Simulation summary

r²SCAN gives Al4CaV2 (No. 139) a cell volume V (Z = 2) of 245.6 Å³.
r²SCAN+D3(BJ) predicts that NbS4W (No. 187) has a unit cell volume (6 atoms) of 111.9 Å³.